Calculated properties

| crystal | symmetry | case | method | surface energy σ [J/m2] |
|---|---|---|---|---|
| Gd2SrO4 (001) surface | Pnma, #62 | - | r2SCAN meta-GGA | 0.90 |
| PbRb4P2Se8 (110) surface | Ibam, #72 | - | r²SCAN+rVV10 | 0.28 |
| HgZn3O4 | Pmn21 | (230) surface | r2SCAN meta-GGA | 0.88 |
| CdKP (0001) surface | P63/mmc, #194 | - | r2SCAN meta-GGA | 0.40 |